Computed values

formula & space group & system & functional & thermopower at 600 K for a doping level of 1e+18 cm⁻³ [μV/K] & thermopower at 600 K for a doping level of 1e+19 cm⁻³ [μV/K] & thermopower at 600 K for a doping level of 1e+20 cm⁻³ [μV/K] & thermopower at 600 K for a doping level of 1e+21 cm⁻³ [μV/K] \\
\hline
CuScS2 & P3m1 & holes & HSE06+SOC & 669 & 470 & 274 & 102 \\